Simulation summary

aluminium nitride, Be dopant on an Al site by r2SCAN with HSE06 band edges (remark: further charges may be stable) => free-to-bound emission linewidth at 300 K (electron capture in charge state 0) 0.69 eV
Nd$_4$Si$_2$O$_7$Se$_3$ (space group I4$_1$/amd) by r2SCAN => Nd 5d electron count per atom (filled states) 1.4, mean energy of the filled neodymium 5d states measured from the valence band edge -3.61 eV, Si 3p electron count per atom (filled states) 0.9, mean energy of the filled silicon 3p states measured from the valence band edge -6.21 eV, O 2p electron count per atom (filled states) 5.0, mean energy of the filled oxygen 2p states measured from the valence band edge -4.61 eV